Calculated properties

Within WC, Zn2NiCoZr2Sc2 (I4mm, tetragonal) (remark: doubtful: it includes the strain energy of another functional's geometry) is found to have an energy of mixing from ScZrCoZn and ScZrNiZn in the P4mm structure of -6.693 meV/atom.